Simulation summary

| Crystal | Symmetry | Functional | Result |
|---|---|---|---|
| Ni2ScRuO6 | R3 | r2SCAN+U | unit cell volume (hexagonal axes) 314.4 Å³; number of atoms in the cell 30 |
| monoclinic InGaNAs | No. 6 | r2SCAN meta-GGA | unit-cell volume (Z = 2) 152.4 Å³; volume per atom 19.05 Å³ |
| tetragonal lithium oxide (Li₂O) | No. 136 | r2SCAN meta-GGA | cell volume V (Z = 2) 56.17 Å³ |
| CdSnS2 | P-6m2 | rev-vdW-DF2 | unit cell volume 243.6 Å³; number of atoms in the cell 8 |
| Ba2CaNbS6 | C2/m | r2SCAN meta-GGA | unit cell volume (20 atoms) 517.4 Å³; volume per atom 25.87 Å³ |
| tetragonal cesium rhodium fluoride (Cs₃RhF₇) | No. 127 | r2SCAN meta-GGA | cell volume 447.5 Å³; number of formula units Z 2; volume per atom 20.34 Å³ |
| SiCO4 | P21 | DFT (PBE) | volume of the conventional unit cell 132.2 Å³; number of atoms in the cell 12 |
| orthorhombic SnGeO₄ | No. 47 | MACE-MPA-0 (machine-learned potential) | unit cell volume 134.8 Å³; number of atoms in the cell 12; volume per atom 11.24 Å³ |
| TaTi3P2 | I4mm | r2SCAN+SOC | volume of the unit cell 176.9 Å³; number of formula units Z 2 |
| hexagonal lithium tin nitride (LiSnN) | No. 186 | optB86b-vdW | unit cell volume 93.00 Å³; number of atoms in the cell 6 |
| trigonal PtAgCu₂Al₆ intermetallic | No. 156 | r2SCAN meta-GGA | unit cell volume 157.3 Å³; number of formula units Z 1 |
| orthorhombic BaAlInSe₂Te₂ | No. 40 | DFT (PBEsol) | unit cell volume 912.8 Å³; number of atoms in the cell 28 |